Simulation summary

When In$_2$GaAlN$_4$ (space group Amm2, #38) (+0.5% strain applied along the [100] axis) is calculated with HSE06, the absorption edge at α = 10 μm⁻¹ is 3.564 eV, the 589 nm reflectivity is 18.62 %, the refractive index at 589 nm is 2.512, the extinction coefficient at 589 nm is 0.113, the refractive index at 193 nm is 2.661 and the extinction coefficient at 193 nm is 0.819.
We ran GGA-PBEsol on Lu$_2$NbVO$_8$ (space group C2, #5) (at a pressure of 3 GPa) and found that its absorption edge at α = 10 μm⁻¹ is 3.098 eV, its 589 nm reflectivity is 20.16 %, its refractive index at 589 nm is 2.630, its extinction coefficient at 589 nm is 0.000, its refractive index at 193 nm is 2.252 and its extinction coefficient at 193 nm is 1.155.
When cubic strontium titanate is calculated with HSE06, the absorption edge at α = 10 μm⁻¹ is 4.154 eV, the refractive index at 589 nm is 2.225, the extinction coefficient at 589 nm is 0.000 and the refractive index at 193 nm is 2.168. Experiment gives it a refractive index of 2.49.
When akimotoite (magnesium metasilicate) ((11$\bar{2}$0) plane strained biaxially by +3%) is calculated with r²SCAN, the absorption edge at α = 10 μm⁻¹ is 7.446 eV, the 589 nm reflectivity is 7.006 %, the refractive index at 589 nm is 1.720, the extinction coefficient at 589 nm is 0.000, the refractive index at 193 nm is 1.946 and the extinction coefficient at 193 nm is 0.002. Measurements on unstrained MgSiO3 (clinoenstatite) find a refractive index of 1.654 (at 589 nm, single value for biaxial crystal).
When MgCdTe$_2$ (space group Amm2, #38) (+3% axial strain along [010] at fixed cross-section) is calculated with r²SCAN, the absorption edge at α = 10 μm⁻¹ is 2.786 eV, the 589 nm reflectivity is 22.28 %, the refractive index at 589 nm is 2.776, the extinction coefficient at 589 nm is 0.172, the refractive index at 193 nm is 1.699 and the extinction coefficient at 193 nm is 2.486.
When LuSeCl (space group F$\bar{4}$3m, #216) is calculated with AM05, the absorption edge at α = 10 μm⁻¹ is 3.120 eV, the 589 nm reflectivity is 22.37 %, the refractive index at 589 nm is 2.795, the extinction coefficient at 589 nm is 0.002, the refractive index at 193 nm is 1.844 and the extinction coefficient at 193 nm is 1.801.
When W$_3$Se$_3$S$_2$Te (space group Cm, #8) is calculated with HSE06+D3, the absorption edge at α = 10 μm⁻¹ is 2.406 eV, the 589 nm reflectivity is 34.98 %, the refractive index at 589 nm is 3.895, the extinction coefficient at 589 nm is 0.041, the refractive index at 193 nm is 2.547 and the extinction coefficient at 193 nm is 2.291.
When SnTe (space group Pnma) is calculated with LDA, the absorption edge at α = 10 μm⁻¹ is 1.046 eV, the 589 nm reflectivity is 58.18 %, the refractive index at 589 nm is 4.602, the extinction coefficient at 589 nm is 3.554, the refractive index at 193 nm is 0.881 and the extinction coefficient at 193 nm is 1.843. In the lab, SnTe (Fm-3m) shows a refractive index of 6.5.
When Rb$_3$RhH$_6$ (space group Fm$\bar{3}$m, #225) (at a pressure of 3 GPa) is calculated with GGA-PBEsol, the absorption edge at α = 10 μm⁻¹ is 4.050 eV, the 589 nm reflectivity is 12.79 %, the refractive index at 589 nm is 2.114, the extinction coefficient at 589 nm is 0.000, the refractive index at 193 nm is 1.390 and the extinction coefficient at 193 nm is 0.981.
We ran TASK on calcium hydride fluoride (space group Pmmn, #59) and found that its absorption edge at α = 10 μm⁻¹ is 6.004 eV, its 589 nm reflectivity is 4.762 %, its refractive index at 589 nm is 1.558, its extinction coefficient at 589 nm is 0.000, its refractive index at 193 nm is 2.068 and its extinction coefficient at 193 nm is 0.426.
We ran LAK on As4GeS8 (space group F-43m) (at 4.5 GPa) and found that its absorption edge at α = 10 μm⁻¹ is 2.032 eV, its 589 nm reflectivity is 39.05 %, its refractive index at 589 nm is 4.229, its extinction coefficient at 589 nm is 0.642, its refractive index at 193 nm is 1.748 and its extinction coefficient at 193 nm is 1.978.
When ScCuO$_2$ (space group C2/m, #12) is calculated with AK13, the absorption edge at α = 10 μm⁻¹ is 2.906 eV, the 589 nm reflectivity is 17.75 %, the refractive index at 589 nm is 2.456, the extinction coefficient at 589 nm is 0.000, the refractive index at 193 nm is 2.379 and the extinction coefficient at 193 nm is 1.631.
When coesite (SiO2) (space group C2/c) (-1% biaxial strain in the (100) plane) is calculated with GW (G0W0 from r2SCAN), the absorption edge at α = 10 μm⁻¹ is 10.71 eV, the 589 nm reflectivity is 4.154 %, the refractive index at 589 nm is 1.512, the extinction coefficient at 589 nm is 0.000, the refractive index at 193 nm is 1.582 and the extinction coefficient at 193 nm is 0.000. Measurements on unstrained SiO2 (coesite, C2/c) find a refractive index of 1.59 (at 589 nm, mean index).